CaRh₆Ge₃Sb [P6̄m2]
functional: r²SCAN
N(E_F) including spin-orbit coupling: 0.32 per eV per atom

Ta2Ga5 [P4/mbm]
functional: r²SCAN
N(E_F) including spin-orbit coupling: 0.35 per eV per atom

Zr₄GeC₂Bi [P6̄m2]
functional: r²SCAN
N(E_F) including spin-orbit coupling: 0.45 per eV per atom

Ta₃S₄ [P6₃/m]
functional: r²SCAN
N(E_F) including spin-orbit coupling: 0.44 per eV per atom
cohesive energy including spin-orbit coupling: 6.03 eV atom⁻¹

Fe₂CoAuN [P4/mmm]
functional: r²SCAN
N(E_F) including spin-orbit coupling: 0.70 per eV per atom

TiCrSb [Pnma]
functional: r²SCAN
N(E_F) including spin-orbit coupling: 0.28 per eV per atom

Ba₂IrPdGa₆ [R3̄m]
functional: r²SCAN
N(E_F) including spin-orbit coupling: 0.51 per eV per atom

Li3Pt2As [I41/amd]
functional: r²SCAN
N(E_F) including spin-orbit coupling: 0.25 per eV per atom